Simulation summary

TiPd6BaS8 (Pm-3) / r²SCAN / conventional cell volume (Z = 1): 297.3 Å³
ZnTiN2 (P-4m2) / r²SCAN / volume of the conventional unit cell (4 atoms): 47.64 Å³
OsRuB4 (Pmm2) / r²SCAN / cell volume (6 atoms): 54.30 Å³
Fe2BiScO6 (R3) / PBEsol / unit cell volume (hexagonal axes): 327.9 Å³ / number of atoms in the cell: 30
KIO4 (I41/a) / revPBE / volume of the unit cell (24 atoms): 499.9 Å³
In2SeBr4 (I4/mmm) / HSE06 / cell volume V (Z = 2): 508.4 Å³ / volume per atom: 36.31 Å³
CuInO (Cmme) / r²SCAN / volume of the conventional unit cell: 213.8 Å³ / number of atoms in the cell: 12 / volume per atom: 17.82 Å³
O (C2/m) / r²SCAN+D3(BJ) / unit cell volume (16 atoms): 181.6 Å³
CoFeAs (F-43m) / PBEsol / cell volume (Z = 4): 153.3 Å³ / volume per atom: 12.78 Å³
In12Mg17 (I-43m) / r²SCAN / conventional cell volume: 1343 Å³ / number of formula units Z: 2
α-cristobalite SiO2 (P41212) / rigid-ion Morse (force field) / unit cell volume (Z = 4): 159.4 Å³
LaZrSb3 (Pbcm) / r²SCAN+rVV10 / cell volume V: 564.2 Å³ / number of formula units Z: 4
YInN2 (P3m1) / PBE / cell volume V: 68.60 Å³ / number of formula units Z: 1
β-SnAg8Se6 / optB88-vdW (remark: it relaxed far from the starting structure) / unit cell volume (30 atoms): 705.3 Å³
AgCaTeI (C2/m) / SevenNet-l3i5+D3(BJ) (machine-learned potential) / unit cell volume: 500.3 Å³ / number of atoms in the cell: 16 / volume per atom: 31.27 Å³
BiMg2O4 (P2221) / r²SCAN / conventional cell volume: 355.9 Å³ / number of atoms in the cell: 28 / volume per atom: 12.71 Å³
Mo4CrTaC4 (P2/m) / HSE12 / volume of the conventional unit cell (Z = 1): 113.8 Å³ / volume per atom: 11.38 Å³
Mg2PtAg (P4/mmm) / LDA / cell volume V: 63.59 Å³ / number of formula units Z: 1
CaSb2O4 (Pbcm) / r²SCAN / unit cell volume: 480.2 Å³ / number of atoms in the cell: 28 / volume per atom: 17.15 Å³
CrCuO2 (C2/m) / PET-OMat-S (machine-learned potential) (remark: doubtful) / cell volume (8 atoms): 91.85 Å³ / volume per atom: 11.48 Å³
Bi4SeS2 (R-3m) / r²SCAN+rVV10 / cell volume V (hexagonal axes): 612.0 Å³ / number of atoms in the cell: 21
RhCuF5 (C2/c) / r²SCAN+rVV10 / volume of the unit cell (Z = 4): 348.0 Å³
ordered Mg0.5Cd0.5Se (P3m1) / PET-MAD-S 1.6 (machine-learned potential) / conventional cell volume (4 atoms): 110.2 Å³
GaNi3NaO5 (P2/m) / r²SCAN / unit cell volume: 191.0 Å³ / number of formula units Z: 2